DFT (PBE) gives RbWF6 (rubidium hexafluorotungstate(V)) in R-3m a cell volume V (hexagonal axes, Z = 3) of 445.0 Å³ and a volume per atom of 18.54 Å³.
DFT (PBE) gives Ti3W3Zn4 in Amm2 a unit cell volume of 308.9 Å³ and a number of formula units Z of 2.
r2SCAN+U gives NaNi2O4 in P2/m a unit cell volume (Z = 1) of 76.09 Å³.
DFT (PBE) gives CoPdSi2 in P21 a unit cell volume (8 atoms) of 100.6 Å³.
DFT (r2SCAN) gives TiCoNi4Al8 in P2/m a unit cell volume (Z = 1) of 190.3 Å³ and a volume per atom of 13.59 Å³.
PET-OMAD-S (machine-learned potential) gives Mg2ScWSO5 in P1 a conventional cell volume (10 atoms) of 122.3 Å³ and a volume per atom of 12.23 Å³.
r2SCAN+SOC predicts that SrCuZn2In in Imm2 has a unit cell volume (10 atoms) of 210.8 Å³.
DFT (PBEsol) predicts that NaPS2 in R3m has a volume of the conventional unit cell (hexagonal axes) of 219.7 Å³ and a number of atoms in the cell of 12.
DFT (r2SCAN) predicts that Ba3SrO4 in Amm2 (remark: doubtful: two programs disagree under PBEsol) has a conventional cell volume of 415.8 Å³ and a number of formula units Z of 2.
vdW-DF3-opt1 gives ScPt5Sb in P4/mmm a unit cell volume of 120.3 Å³, a number of formula units Z of 1 and a volume per atom of 17.18 Å³.
DFT (PBEsol) predicts that HfZrO4 (HZO) in I41/amd has a unit-cell volume of 256.6 Å³, a number of atoms in the cell of 24 and a volume per atom of 10.69 Å³.
DFT-LDA predicts that Sc2O3 (scandium oxide) in R-3c has a conventional cell volume (hexagonal axes, 30 atoms) of 336.7 Å³ and a volume per atom of 11.22 Å³.